First-principles data

We ran r2SCAN+rVV10 on Ba$_{2}$In$_{5}$As$_{5}$ in Pnma, #62 and found that its unit cell volume (Z = 4) is 1360 Å³.
When W$_{2}$TeI$_{2}$ in Cmcm, #63 is calculated with optB86b-vdW, the unit cell volume is 1801 Å³ and the number of atoms in the cell is 60.
We ran DFT-PBE on WVO4 in P2/m and found that its unit cell volume (6 atoms) is 64.78 Å³.
When Cs$_{2}$Ga$_{2}$Bi$_{2}$O in C2/m, #12 is calculated with DFT-r2SCAN, the unit cell volume is 454.9 Å³ and the number of formula units Z is 2.
We ran HISS on EuPt$_{4}$Ag in F$\bar{4}$3m, #216 (remark: not the ground state) and found that its unit cell volume (24 atoms) is 436.7 Å³.
When Sr2Ir2InSi in P4mm is calculated with PET-MAD-S 1.6 (machine-learned potential), the unit cell volume (Z = 1) is 147.7 Å³.
We ran DFT (LDA) on ordered HgS$_{0.5}$Te$_{0.5}$ in R$\bar{3}$m, #166 and found that its unit cell volume (hexagonal axes, 12 atoms) is 276.9 Å³.
When Ag in Fm-3m is calculated with DFT-PBEsol, the unit cell volume (4 atoms) is 66.56 Å³.
When cubic perovskite lanthanum cobaltite is calculated with AM05, the unit cell volume is 53.96 Å³ and the number of atoms in the cell is 5.
We ran DFT-r2SCAN on thorium oxytelluride (ThOTe) in P4/nmm, #129 and found that its unit cell volume (6 atoms) is 146.4 Å³.
We ran DFT-PBE on Hf$_{2}$Zr$_{5}$N$_{7}$ in R$\bar{3}$m, #166 and found that its unit cell volume (hexagonal axes) is 504.1 Å³ and its number of formula units Z is 3.
We ran DFT-r2SCAN on Zr$_{2}$Co$_{3}$Sn$_{2}$ in R3m, #160 and found that its unit cell volume (hexagonal axes, 21 atoms) is 355.1 Å³.
We ran DFT-r2SCAN on Cr$_{7}$Al in I4/mmm, #139 (remark: doubtful: the cells may be in different spin or electronic states, so their differences needn't come from the stated change) and found that its unit cell volume (16 atoms) is 186.2 Å³.
We ran r2SCAN+SOC on Mo2TiSi3 in Amm2 and found that its unit cell volume is 170.3 Å³ and its number of atoms in the cell is 12.
When Ru$_{3}$Ni$_{2}$ in Immm, #71 is calculated with DFT-PBE, the unit cell volume is 127.6 Å³, the number of atoms in the cell is 10 and the volume per atom is 12.76 Å³.
When ordered Ta$_{0.25}$Nb$_{0.75}$N in Pmm2, #25 is calculated with MACE-MPA-0 (machine-learned potential), the unit cell volume (8 atoms) is 87.35 Å³.
When ThPd$_{2}$H$_{2}$ in P6/mmm, #191 is calculated with DFT-PBEsol, the unit cell volume (5 atoms) is 65.99 Å³.
We ran PET-MAD-S 1.6 (machine-learned potential) on ZrWGe$_{4}$ in P2, #3 and found that its unit cell volume is 295.4 Å³, its number of atoms in the cell is 18 and its volume per atom is 16.41 Å³.
When Mg$_{4}$As$_{2}$O in I4/mmm, #139 is calculated with r2SCAN+rVV10, the unit cell volume is 227.4 Å³ and the number of atoms in the cell is 14.
We ran DFT-r2SCAN on NaBa$_{2}$TaO$_{5}$ in Immm, #71 and found that its unit cell volume (18 atoms) is 309.5 Å³.
We ran DFT-PBE on Cu$_{2}$SnTe$_{3}$ in Cc, #9 and found that its unit cell volume (24 atoms) is 711.4 Å³.
We ran DFT-r2SCAN on NiRh3Ga in Cmcm and found that its unit cell volume is 262.6 Å³ and its number of atoms in the cell is 20.
We ran r2SCAN+rVV10 on LaAl2Ge2 in P-3m1 and found that its unit cell volume is 111.4 Å³ and its number of atoms in the cell is 5.
We ran DFT-r2SCAN on CaMgS2 in Pmmn and found that its unit cell volume is 163.0 Å³ and its number of formula units Z is 2.
When FeCrTeO6 in P42nm is calculated with r2SCAN+U, the unit cell volume (18 atoms) is 191.2 Å³ and the volume per atom is 10.62 Å³.
We ran DFT-r2SCAN on MgZn$_{3}$S$_{2}$Te$_{2}$ in R3m, #160 and found that its unit cell volume (hexagonal axes) is 598.7 Å³ and its number of formula units Z is 3.
When SrCdS$_{2}$O$_{8}$ in R$\bar{3}$, #148 is calculated with DFT-r2SCAN, the unit cell volume (hexagonal axes, 36 atoms) is 452.0 Å³.
When MnGeSi$_{2}$N$_{5}$ in Cm, #8 is calculated with DFT-r2SCAN, the unit cell volume (Z = 2) is 181.1 Å³.
We ran rVV10 on Mo2O2BrCl7 in P1 and found that its unit cell volume (12 atoms) is 280.6 Å³.
When Pb2CdSnSe4 in R-3m is calculated with DFT-HSE06, the unit cell volume (hexagonal axes, Z = 3) is 651.9 Å³.
We ran r2SCAN+rVV10 on In2Po2Se in Cc and found that its unit cell volume is 708.0 Å³, its number of atoms in the cell is 20 and its volume per atom is 35.40 Å³.
We ran PET-OMat-S (machine-learned potential) on PdRuGe in P6$_{3}$/mmc, #194 and found that its unit cell volume (6 atoms) is 88.11 Å³.